crystal & space group & method & result \\
\hline
tetradymite (Bi$_2$Te$_2$S) & R$\bar{3}$m & vdW-DF-cx & cell volume V (hexagonal axes, Z = 3) 464.5 Å³; volume per atom 30.97 Å³ \\
Zn$_3$Hg$_5$Se$_4$Te$_4$ & Cm & PET-OMat-S (machine-learned potential) & unit cell volume (32 atoms) 990.6 Å³ \\
InB$_3$As$_4$ & P$\bar{4}$3m & GFN1-xTB (tight binding) & unit cell volume 131.3 Å³; number of atoms in the cell 8 \\
Lu$_2$Hf$_2$O$_7$ & C2/m & DFT-r2SCAN & cell volume V (Z = 2) 343.2 Å³ \\
YLiO2 & P63/mmc & SCAN & conventional cell volume (Z = 2) 120.1 Å³ \\
CdZnS$_2$ & F$\bar{4}$3m & MACE-MPA-0 (machine-learned potential) & volume of the unit cell (64 atoms) 1481 Å³ \\
MgBiS2Br & C2/m & DFT-PBEsol & volume of the unit cell 463.9 Å³; number of atoms in the cell 20 \\
Li2MgSiTe4 & I-42m & r2SCAN+rVV10 & volume of the conventional unit cell (Z = 2) 478.4 Å³ \\
B2 CoAl & Pm$\bar{3}$m & DFT (LDA) & volume of the unit cell (2 atoms) 21.94 Å³ \\
Na$_{23}$Tb$_3$Mn$_{10}$O$_{36}$ & P1 & r2SCAN+U & unit cell volume (Z = 1) 788.4 Å³ \\
SnGeO$_4$ & Cmmm & DFT-PBEsol & unit cell volume 129.4 Å³; number of formula units Z 2 \\
Na$_2$ScSbS$_4$ & P2/m & DFT-PBEsol & unit cell volume 168.4 Å³; number of formula units Z 1; volume per atom 21.05 Å³ \\